* TaS2 (R-3m): r²SCAN+rVV10 absorptive part of the interband relative permittivity at 3 eV 3.1, absorptive part of the interband relative permittivity at 5 eV 4.7
* PtPd8Sb2 (#71): DFT-r2SCAN absorptive part of the interband relative permittivity at 0.5 eV 87, absorptive part of the interband relative permittivity at 0.75 eV 51, absorptive part of the interband relative permittivity at 1 eV 43, absorptive part of the interband relative permittivity at 1.25 eV 33, absorptive part of the interband relative permittivity at 1.5 eV 26, absorptive part of the interband relative permittivity at 2 eV 19
* ZnCoMo (#107): DFT-r2SCAN absorptive part of the interband relative permittivity at 3 eV 23, absorptive part of the interband relative permittivity at 5 eV 11
* Ti4Ta2Nb2W (P-1): DFT-r2SCAN absorptive part of the interband relative permittivity at 3 eV 16, absorptive part of the interband relative permittivity at 5 eV 14
* Zn2La3Ge (#164): DFT-r2SCAN absorptive part of the interband relative permittivity at 3 eV 12, absorptive part of the interband relative permittivity at 5 eV 6.7
* HfPdPt (P-3m1): DFT-r2SCAN absorptive part of the interband relative permittivity at 0.5 eV 72, absorptive part of the interband relative permittivity at 0.75 eV 26, absorptive part of the interband relative permittivity at 1 eV 19, absorptive part of the interband relative permittivity at 1.25 eV 16, absorptive part of the interband relative permittivity at 1.5 eV 15, absorptive part of the interband relative permittivity at 2 eV 14
* LaZnTl (P63/mmc): DFT-r2SCAN absorptive part of the interband relative permittivity at 0.5 eV 86, absorptive part of the interband relative permittivity at 0.75 eV 32, absorptive part of the interband relative permittivity at 1 eV 34, absorptive part of the interband relative permittivity at 1.25 eV 30, absorptive part of the interband relative permittivity at 1.5 eV 23, absorptive part of the interband relative permittivity at 2 eV 17
* In2Au3Sr2 (#63): DFT-r2SCAN absorptive part of the interband relative permittivity at 3 eV 11, absorptive part of the interband relative permittivity at 5 eV 4.4
* FeMnSi4 (#123): DFT-r2SCAN absorptive part of the interband relative permittivity at 0.5 eV 26, absorptive part of the interband relative permittivity at 0.75 eV 16, absorptive part of the interband relative permittivity at 1 eV 11, absorptive part of the interband relative permittivity at 1.25 eV 9.2, absorptive part of the interband relative permittivity at 1.5 eV 8.5, absorptive part of the interband relative permittivity at 2 eV 14
* InZn2Pd (#63): DFT-r2SCAN absorptive part of the interband relative permittivity at 3 eV 13, absorptive part of the interband relative permittivity at 5 eV 4.5
* InCaSr2O (#123): r²SCAN+rVV10 absorptive part of the interband relative permittivity at 3 eV 8.5, absorptive part of the interband relative permittivity at 5 eV 3.4
* In2Co2La7 (#65): DFT-r2SCAN absorptive part of the interband relative permittivity at 0.5 eV 60, absorptive part of the interband relative permittivity at 0.75 eV 33, absorptive part of the interband relative permittivity at 1 eV 30, absorptive part of the interband relative permittivity at 1.25 eV 25, absorptive part of the interband relative permittivity at 1.5 eV 23, absorptive part of the interband relative permittivity at 2 eV 19